DFT results

Q: What does AM05 give for monoclinic Ba2PbSiSe6 (C2, no. 5)?
A: The cell volume V (Z = 2) is 625.4 Å³ and the volume per atom is 31.27 Å³.